[r²SCAN] Y3Ge5 (space group Fdd2), (101) surface, ending in Ge over Ge and Ge and, on the other side, ending in 2 Ge over Y: mean surface energy γ = 0.91 J/m^2, tensile surface stress averaged over both faces and all in-plane directions = 1.5 N/m
[r²SCAN] tetragonal Ag2NiGeS4 (space group I-4, no. 82): cell volume per atom = 20.7 A^3/atom
[r2SCAN+rVV10] Al (100)/KTaO3 (100) (remark: this method failed a lab check: work of separation): work per unit area to separate the interface into two free surfaces = 0.601 J/m^2
[r2SCAN+rVV10 and r2SCAN] rhombohedral Bi3InSe6 (space group R3m, no. 160): C11 = 76.3 GPa, C12 = 38.1 GPa, C13 = 19.3 GPa, C33 = 35.6 GPa, C44 = 12.8 GPa, C14 = 1.2 GPa
[HSE06] triclinic Li2Mo4O13 (space group P-1, no. 2): calculated energy gap = 3.62 eV
[HSE06] C14 TaCo2 (space group P6_3/mmc, no. 194): density of states within about 0.4 eV of the Fermi energy = 0.511 states/eV per atom, degree of spin polarisation around E_F = -0.54 %, maximum local spin moment = 2.130 μB
[r2SCAN+rVV10] GeAs2Te4 (space group R-3m), +2.4% biaxial strain in the (0001) plane: wavenumber of the lowest-lying optical phonon at the Brillouin zone centre (negative if imaginary) = -87.54 1/cm
[r²SCAN] orthorhombic GdNiGe3 (space group Cmmm, no. 65), (001) surface plane, terminated by GdGe over NiGe2: E_vac − E_F = 3.64 eV
[PBEsol+DMFT] In2CoSn (space group P63/mmc): largest paramagnetic-state d-shell local moment at long times = 0.336 μB, highest instantaneous on-site magnetic moment of the d electrons = 1.433 μB, quasiparticle mass renormalisation = 1.417
[PBE0] HfZrO4 (space group Pc), vacancy of Hf next to a vacancy of O, an ordered alloy (remark: the host may rearrange around v_Hf–v_O(0); v_Hf can rearrange into a lower defect): E_b for V_Hf (q = -2) + V_O (q = +2) → (V_Hf-V_O) (q = 0) (positive if bound) = 2.15 eV
[r2SCAN+D3(BJ)] monoclinic C26H16S2 (space group P2/c, no. 13): ΔE_f = -0.02 eV atom⁻¹
[r2SCAN+U shifted to the HSE06 gap] monoclinic Ca2TiMoO6 (space group P2_1/c, no. 14): calculated onset–gap separation (E_onset − E_gap) = 0.44 eV, lowest photon energy with direct absorption coefficient α_dir ≥ 10 μm⁻¹ = 1.68 eV, α at 589 nm (direct transitions only) = 0.58 per μm, ideal solar cell efficiency η (thickness L = 0.5 μm, direct absorption) = 19.0 %